{"formula": "Tl₂CuHgI₆", "sg": "C2/m", "xc": "HSE06", "calculated Eg^dir [eV]": 1.23, "calculated band gap including spin-orbit coupling [eV]": 1.07}
{"formula": "ScTiV₂O₆", "sg": "R3", "xc": "r²SCAN+U shifted to the HSE06 gap", "calculated absorption onset relative to the band gap [eV]": 0.03, "lowest photon energy with direct absorption coefficient α_dir ≥ 10 μm⁻¹ [eV]": 1.47, "absorption coefficient at 589 nm from direct transitions [per μm]": 5.4, "maximum theoretical PV efficiency for a 0.5-micrometer-thick absorber (direct absorption only) [%]": 31.2}
{"formula": "ZrNiAg₂", "sg": "P4/nmm", "xc": "r2SCAN", "net magnetic moment μ [μB/atom]": 0.0}
{"formula": "Zr₂AgCu", "sg": "P4/mmm", "xc": "PBEsol", "frequency of the lowest Γ-point optical mode (negative values denote imaginary frequencies) [cm⁻¹]": 101.5}
{"formula": "Ni₆PdPt₁₂", "sg": "R-3", "xc": "r2SCAN", "nearest-neighbour bond length d(Ni–Pt) [angstrom]": 2.63, "smallest platinum–platinum separation d_min [angstrom]": 2.64, "nearest-neighbour bond length d(Pd–Pt) [angstrom]": 2.76}
{"formula": "Sm2GeB2O8", "sg": "Pbcn", "xc": "r²SCAN shifted to the HSE06 gap", "remark": "4f levels left out", "lowest photon energy with direct absorption coefficient α_dir ≥ 1 μm⁻¹ [eV]": 6.97, "calculated absorption onset relative to the band gap [eV]": 0.31, "lowest photon energy with direct absorption coefficient α_dir ≥ 10 μm⁻¹ [eV]": 7.47, "absorption coefficient at 589 nm from direct transitions [per μm]": 0.00, "maximum theoretical PV efficiency for a 0.5-micrometer-thick absorber (direct absorption only) [%]": 0.0}
{"formula": "heidornite (Na₂Ca₃B₅O₈(SO₄)₂(OH)₂Cl)", "case": "point defect V_Na", "xc": "r²SCAN with HSE06 band edges", "remark": "further charges may be stable", "N_unpaired (q = 0)": 1, "N_unpaired (q = -1)": 0.00}
{"formula": "Zr₃CrIn₂C₂", "sg": "P3m1", "xc": "r2SCAN", "second-order elastic constant C13 [GPa]": 60.58, "second-order elastic constant C33 [GPa]": 220.9, "second-order elastic constant C44 [GPa]": 77.54, "maximum site-projected spin moment [Bohr magnetons]": 2.301, "Poisson's ratio (Voigt–Reuss–Hill average)": 0.214, "longitudinal sound speed in the polycrystalline material [km/s]": 5.835}
{"formula": "Fe7B3", "sg": "P63mc", "case": "neutral B-on-Fe antisite (site 1 of 3), 40-atom cell", "xc": "r2SCAN", "density of states within about 0.4 eV of the Fermi energy [states/eV per atom]": 0.460, "DOS spin polarization near EF [%]": -36.50, "total spin magnetic moment of the cell [Bohr magnetons]": 61.87, "maximum site-projected spin moment [Bohr magnetons]": 2.631}
{"formula": "Tl2TaNbO6", "sg": "R3", "xc": "r²SCAN with independent particles and HSE06's gap, at 589 nm", "refractive-index anisotropy Δn at 589 nm (when below the direct energy gap)": 0.034, "refractive index at 589 nm (for photon energies below the direct gap)": 2.04}
{"formula": "Rh(111)/V₂O₅(001) interface", "xc": "r²SCAN+rVV10", "remark": "this method failed a lab check: work of separation", "ideal work of separation (W_sep) [J/m2]": 1.10}
{"formula": "GaSnF₅", "sg": "C2/c", "xc": "r²SCAN shifted to the HSE06 gap", "lowest photon energy with direct absorption coefficient α_dir ≥ 1 μm⁻¹ [eV]": 4.97, "calculated absorption onset relative to the band gap [eV]": 0.01, "lowest photon energy with direct absorption coefficient α_dir ≥ 10 μm⁻¹ [eV]": 5.10, "absorption coefficient at 589 nm from direct transitions [per μm]": 0.00, "maximum theoretical PV efficiency for a 0.5-micrometer-thick absorber (direct absorption only) [%]": 0.0}
{"formula": "Sr₂Pd₆GaSn", "sg": "C2/m", "xc": "r2SCAN", "magnitude of the Ga quadrupole coupling constant [MHz]": 53.5, "maximum gallium nuclear quadrupole resonance (NQR) frequency [MHz]": 26.8, "EFG tensor eigenvalue Vzz for Sn [×10²¹ V/m²]": -21.8, "asymmetry parameter η of the Sn EFG tensor": 0.06}
{"formula": "Sc5BiSb4", "sg": "Immm", "xc": "r²SCAN+rVV10", "heat of formation [eV per atom]": -1.1}
{"formula": "Pd₂Ag₅Al", "sg": "Pbam", "xc": "r2SCAN", "ratio of absorption cross-section to particle volume for a small sphere suspended in water at wavelengths of 400 to 700 nm [μm²/μm³]": 30, "ratio of absorption cross-section to particle volume for a small sphere suspended in water at wavelengths of 700 to 1350 nm [μm²/μm³]": 2.5}
{"formula": "SbAsSe₃", "sg": "Pnma", "xc": "HSE06+D3", "net magnetic moment μ [μB/atom]": 0.0}
{"formula": "Li₃Al₂", "sg": "R-3m", "xc": "AM05", "heat of formation [eV per atom]": -0.1}
{"formula": "EuMgPb₂", "sg": "P4/mmm", "xc": "r2SCAN", "heat of formation [eV per atom]": -0.5}
{"formula": "Pt₄ZnAl₃", "sg": "I4/mmm", "case": "(100) facet, 6.0-Å-thick slab", "xc": "PET-MAD-S 1.6 (machine-learned potential)", "surface energy per unit area [J/m2]": 1.6}
{"formula": "TiPt₂Se₃Te₃", "sg": "P3m1", "case": "point defect Br_Te (site 3 of 3), 1 of 12 replaced", "xc": "rVV10", "density of states within about 0.4 eV of the Fermi energy [states/eV per atom]": 0.522, "DOS spin polarization near EF [%]": 25.01, "total spin magnetic moment of the cell [Bohr magnetons]": 1.548, "maximum site-projected spin moment [Bohr magnetons]": 0.385}
{"formula": "HfW2 on GaN(10-10)", "xc": "r²SCAN with HSE06 band edges", "remark": "this method failed its lab check", "Ec − EF at the interface [eV]": 0.61, "EF − Ev at the interface [eV]": 2.55}
{"formula": "TiN(001) on a HfO₂(210) (polar orthorhombic hafnia structure) substrate", "xc": "r²SCAN+rVV10", "interface spacing [angstrom]": 1.97}
{"formula": "Lu₄Os₇Ge₆", "sg": "Im-3m", "xc": "r2SCAN", "incompressibility [GPa]": 188}
{"formula": "W6PCl17", "sg": "C2", "xc": "r²SCAN+U+rVV10", "highest spin moment in any atom-centred sphere [Bohr magnetons]": 1.52}